W5Ag3 [Immm], (010) surface, 11.3 Å film; r2SCAN meta-GGA; average nearest-neighbour interatomic distance: 2.668 Å; film thickness t from the outermost nuclear positions: 9.414 Å; minimum nearest-neighbour distance: 2.582 Å
cesium tungstate [I-42m]; DFT (PBEsol) (remark: without LO-TO splitting); highest Γ-point phonon frequency: 917 cm^-1
Cu2Ni15Sr2 [R-3m]; r2SCAN meta-GGA; mean atomic volume: 13 Å³ per atom
Ba2Pt4Ge3Bi [P-4m2]; r2SCAN meta-GGA; Bi NQCC (absolute value): 405 MHz; highest Bi NQR frequency: 67.5 MHz
GeSnSSe3 [Cm], same cell size and shape as TiSnSSe3; r2SCAN+rVV10; average nearest-neighbour interatomic distance: 2.557 Å; mean distance d_avg of the 6 nearest atoms from the Ge site: 2.550 Å
non-crystalline La40O60 (at.%), interstitial Al atom; HSE06 hybrid DFT (remark: this method failed its lab check; a learned potential made the glass; the carrier often lies away from the defect); standard deviation of the (+3/+2) charge transition level above the VBM across sites: 0.47 eV; standard deviation of the (+2/+1) charge transition level above the VBM across sites: 0.36 eV
Ti2NbTaC3 [R3m]; PET-MAD-S 1.6 (machine-learned potential); E_form: -0.8 eV/atom
AlRhLu [Pnma]; r2SCAN meta-GGA; density of states at the Fermi energy: 0.49 per eV per atom